| Formula | Space group | Method | Remark | Result |
|---|---|---|---|---|
| beta-LiAl | Fd-3m | vdW-DF-cx | - | unit cell volume 257.6 Å³; number of atoms in the cell 16 |
| Zr8Cu | I4/mmm, no. 139 | PET-MAD-S 1.6 (machine-learned potential) | doubtful: it relaxed to a cell whose proportions differ from the given one's by over 8% | cell volume V (18 atoms) 391.0 Å³ |
| PdCu4Ni2 | P-1, no. 2 | DFT-PBEsol | - | unit cell volume (7 atoms) 80.66 Å³ |
| Hg3S2Te | P3m1, no. 156 | Stillinger-Weber (force field) | - | cell volume V (6 atoms) 165.5 Å³ |
| CsClO3 | P213 | DFT-PBE | - | unit-cell volume 499.6 Å³; number of atoms in the cell 20 |
| α-Sc | - | DFT (r2SCAN) | - | unit cell volume 49.82 Å³; number of atoms in the cell 2 |
| B3 MgS | - | r2SCAN+rVV10 | - | unit cell volume (8 atoms) 180.1 Å³ |
| CsK3AuBi | Cmcm, no. 63 | DFT (r2SCAN) | - | volume of the unit cell 956.2 Å³; number of atoms in the cell 24; volume per atom 39.84 Å³ |
| V | Im-3m, no. 229 | DFT (r2SCAN) | - | unit cell volume 26.59 Å³; number of atoms in the cell 2; volume per atom 13.29 Å³ |
| Ba3CaRh4Ge4H4 | P4/mmm | DFT (r2SCAN) | - | cell volume V 316.0 Å³; number of formula units Z 1; volume per atom 19.75 Å³ |
| MgCdBe2Se4 | P3m1, no. 156 | hybrid DFT (HSE06) | - | volume of the conventional unit cell 176.2 Å³; number of formula units Z 1 |
| TiMoMn4 | F-43m, no. 216 | DFT-PBEsol | - | cell volume V 291.2 Å³; number of atoms in the cell 24 |
| ZnHg3W2O8 | P1 | DFT (r2SCAN) | - | volume of the conventional unit cell (14 atoms) 222.9 Å³ |
| Fe3Ni2B4 | Immm, no. 71 | DFT (r2SCAN) | - | unit cell volume 157.1 Å³; number of atoms in the cell 18 |
| LiEu2CuSb2 | P-3m1, no. 164 | DFT (r2SCAN) | - | unit-cell volume (Z = 2) 304.2 Å³; volume per atom 25.35 Å³ |
| Ca2CdTeO6 | Fm-3m, no. 225 | hybrid DFT (HSE06) | - | volume of the unit cell 538.2 Å³; number of atoms in the cell 40 |
| ZrGeO4 | I4_1/a, no. 88 | DFT-PBEsol | - | conventional cell volume 249.8 Å³; number of formula units Z 4 |
| ordered Sn0.25Si0.25Ge0.5O2 | P2/m, no. 10 | SevenNet-0 (machine-learned potential) | - | cell volume V (12 atoms) 119.8 Å³; volume per atom 9.986 Å³ |
| MgCu2-type BaRh2 | - | DFT-PBE | - | cell volume (Z = 8) 494.8 Å³ |
| YPtSi | P6_3/mmc, no. 194 | DFT-PBE | - | unit cell volume 120.8 Å³; number of atoms in the cell 6 |
| Al2Rh | Pmmm, no. 47 | DFT-PBEsol | - | conventional cell volume (6 atoms) 83.96 Å³; volume per atom 13.99 Å³ |
| TaAlGe | P3_212, no. 153 | DFT (r2SCAN) | - | conventional cell volume (Z = 3) 145.0 Å³; volume per atom 16.11 Å³ |
| Y4P2Se2S | P-42m | DFT-PBE | - | unit cell volume 280.8 Å³; number of formula units Z 1; volume per atom 31.20 Å³ |
| YbFeIn5 | P4/mmm, no. 123 | DFT-PBEsol | not the ground state | unit cell volume 152.3 Å³; number of atoms in the cell 7 |
| Ca3MgMo4O16 | C2, no. 5 | DFT-PBEsol | - | conventional cell volume 586.0 Å³; number of formula units Z 2 |
| In2AlGaP3As | Cm, no. 8 | DFT (r2SCAN) | - | cell volume V 376.7 Å³; number of formula units Z 2 |
| Mo4Se7Te | Pm | SevenNet-0+D3(BJ) (machine-learned potential) | - | unit-cell volume 248.9 Å³; number of formula units Z 1; volume per atom 20.74 Å³ |
| MoTeSe | P-3m1, no. 164 | r2SCAN+rVV10 | - | conventional cell volume (Z = 2) 139.0 Å³; volume per atom 23.17 Å³ |
| Pd5Pt5Cu2 | C2/m, no. 12 | DFT (r2SCAN) | - | cell volume (24 atoms) 349.0 Å³; volume per atom 14.54 Å³ |
| BaAl2 | P6/mmm, no. 191 | DFT-PBE | - | cell volume 94.38 Å³; number of formula units Z 1 |
| Pb2LaNbO6 | Pmm2, no. 25 | SevenNet-l3i5 (machine-learned potential) | - | unit cell volume (Z = 1) 182.6 Å³ |
| YAlS3 | Pnma | r2SCAN+rVV10 | - | unit cell volume (20 atoms) 380.8 Å³ |